Task: estimate the r2SCAN+D4 result for Ca6SeS4 (space group C2/m).
Answer: unit cell volume (22 atoms) 557.1 Å³

Q: What does rev-vdW-DF2 give for YSi2 (space group P6/mmm)?
A: The unit cell volume is 57.06 Å³ and the number of formula units Z is 1.

Task: estimate the PET-OMat-S (machine-learned potential) result for tetragonal YSc2In2N5 (space group I4/mmm, tetragonal).
Answer: cell volume (Z = 2) 257.4 Å³

Task: estimate the r²SCAN result for tetragonal MgTa (space group P4/nmm, tetragonal).
Answer: unit cell volume 240.6 Å³, number of atoms in the cell 12 and volume per atom 20.05 Å³

Q: What does r2SCAN+rVV10 give for tetragonal Tl5Po2Cl (space group I4/mcm, tetragonal)?
A: The cell volume (32 atoms) is 1056 Å³.

Task: estimate the r²SCAN result for apatite-type Sr5H(PO4)3.
Answer: conventional cell volume (42 atoms) 598.1 Å³ and volume per atom 14.24 Å³

Task: estimate the GFN1-xTB (tight binding) result for tetragonal ZrTi3Se8 (space group P-4m2, tetragonal).
Answer: cell volume 275.6 Å³ and number of formula units Z 1

Task: estimate the r2SCAN+U+rVV10 result for monoclinic CsRbMnBr4 (space group P21/m, monoclinic).
Answer: unit cell volume 509.0 Å³ and number of atoms in the cell 14

Task: estimate the r²SCAN result for La2Cu2In (space group P4/mbm).
Answer: cell volume 242.7 Å³ and number of atoms in the cell 10

Task: estimate the DFT-LDA result for CaO.
Answer: unit cell volume (Z = 4) 105.2 Å³

Q: What does PET-MAD-S 1.6 (machine-learned potential) give for orthorhombic SiO2 (space group Pna21, orthorhombic)?
A: The unit cell volume (Z = 4) is 175.7 Å³.

Q: What does r2SCAN+rVV10 give for tetragonal CuAlSn2P4 (space group I-42m, tetragonal)?
A: The volume of the conventional unit cell (Z = 2) is 349.3 Å³ and the volume per atom is 21.83 Å³.

Q: What does PET-OMat-S (machine-learned potential) give for rhombohedral PtNi (space group R-3m, rhombohedral)?
A: The unit-cell volume (hexagonal axes) is 80.77 Å³ and the number of formula units Z is 3.

Q: What does r²SCAN give for Tl2CdSiTe4 (space group I-42m)?
A: The cell volume V is 523.2 Å³ and the number of atoms in the cell is 16.

Q: What does GGA-PBEsol give for tetragonal Ba2FeNbO6 (space group P4/mmm, tetragonal)?
A: The unit-cell volume is 131.8 Å³, the number of atoms in the cell is 10 and the volume per atom is 13.18 Å³.

Q: What does GGA-PBEsol give for tetragonal Mo3Cu2Al (space group P4/mmm, tetragonal)?
A: The volume of the conventional unit cell (6 atoms) is 83.16 Å³.

Task: estimate the r²SCAN result for orthorhombic KCuThS3 (space group Cmcm, orthorhombic).
Answer: volume of the conventional unit cell (Z = 4) 602.6 Å³

Task: estimate the vdW-DF3-opt1 result for Nb11Os (space group Immm).
Answer: unit cell volume (Z = 2) 413.1 Å³

Q: What does r²SCAN give for Ni2In-type SrF2?
A: The cell volume (6 atoms) is 84.02 Å³.

Q: What does GGA-PBEsol give for LaFeIn2 (space group Cmmm)?
A: The volume of the conventional unit cell (16 atoms) is 381.6 Å³.

Q: What does GGA-PBEsol give for orthorhombic CaGaAlS4 (space group Cmcm, orthorhombic)?
A: The unit cell volume is 626.4 Å³ and the number of formula units Z is 4.

Task: estimate the r²SCAN result for triclinic Li13Zn11N12 (space group P1, triclinic).
Answer: conventional cell volume 345.2 Å³, number of atoms in the cell 36 and volume per atom 9.590 Å³

Q: What does r²SCAN give for tetragonal VMoPd (space group P4/nmm, tetragonal)?
A: The unit-cell volume is 87.66 Å³ and the number of atoms in the cell is 6.

Q: What does GGA-PBEsol give for orthorhombic LiTlSSe (space group I212121, orthorhombic)?
A: The volume of the unit cell (16 atoms) is 398.1 Å³.